Computed values

Crystal & Space group & Functional & Result \\
\hline
Co$_{4}$Pd$_{2}$Pt & Cmmm & r²SCAN & NN Co–Co separation 2.45 Å; shortest Co–Pd bond length 2.62 Å; NN Pt–Pt separation 2.64 Å \\
BaNb$_{10}$SiO$_{19}$ & P6$_{3}$ & r²SCAN & shortest Si–O bond length 1.62 Å; shortest Nb–O bond length 1.96 Å; shortest Ba–O bond length 2.82 Å \\
FeVAsO6 & P42nm & r²SCAN+U & shortest As–O bond length 1.83 Å; shortest V–O bond length 1.91 Å; shortest Fe–O bond length 1.97 Å \\
Na2Ag2USe4 & C2/m & r²SCAN & shortest Ag–Se bond length 2.62 Å; shortest U–Se bond length 2.88 Å; shortest Na–Se bond length 2.98 Å \\
MgCuZn4 & Pmma & r²SCAN & shortest Cu–Zn bond length 2.47 Å; shortest Mg–Cu bond length 2.65 Å \\
Ag$_{6}$InSn & P$\bar{6}$m2 & r²SCAN & NN Ag–Ag separation 2.93 Å; shortest Ag–In bond length 2.96 Å; shortest Ag–Sn bond length 2.97 Å \\
Ba$_{6}$Au$_{5}$P & Immm & r²SCAN & shortest Ba–P bond length 3.36 Å; shortest Ba–Au bond length 3.41 Å \\
Ba2U(SH)S4 & Cmc21 & r²SCAN+rVV10 & shortest H–S bond length 1.35 Å; shortest U–S bond length 2.44 Å; shortest Ba–S bond length 3.09 Å \\
Ba$_{2}$InAlSe$_{5}$ & Cmc2$_{1}$ & r²SCAN+rVV10 & shortest Al–Se bond length 2.35 Å; shortest In–Se bond length 2.60 Å; shortest Ba–Se bond length 3.21 Å \\
MgAlGe & Pnma & r²SCAN & shortest Al–Ge bond length 2.59 Å; shortest Mg–Ge bond length 2.81 Å \\
C$_{16}$H$_{14}$N$_{4}$O$_{2}$S & P$\bar{1}$ & r²SCAN+rVV10 & shortest C–H bond length 1.08 Å; NN N–N separation 1.29 Å; shortest C–N bond length 1.37 Å; NN C–C separation 1.38 Å; shortest O–S bond length 1.44 Å \\
CsCeBeSe4 & P21/m & r²SCAN+rVV10 & shortest Be–Se bond length 2.17 Å; shortest Ce–Se bond length 2.78 Å; shortest Cs–Se bond length 3.44 Å \\
Sr$_{5}$(AsO$_{4}$)$_{3}$F & P6$_{3}$/m & r²SCAN & shortest As–O bond length 1.69 Å; shortest Sr–F bond length 2.45 Å; shortest Sr–O bond length 2.51 Å \\
K$_{2}$HgSnSe$_{4}$ & I$\bar{4}$2m & r²SCAN+rVV10 & shortest Sn–Se bond length 2.55 Å; shortest Hg–Se bond length 2.72 Å; shortest K–Se bond length 3.37 Å \\
Ba3GaSb2O9 & P-3m1 & r²SCAN & shortest Sb–O bond length 2.02 Å; shortest Ga–O bond length 2.04 Å; shortest Ba–O bond length 2.88 Å \\
Ba$_{4}$In$_{3}$Sn & Pmm2 & r²SCAN & NN In–In separation 2.98 Å; shortest In–Sn bond length 3.02 Å; shortest Ba–In bond length 3.66 Å; shortest Ba–Sn bond length 3.67 Å \\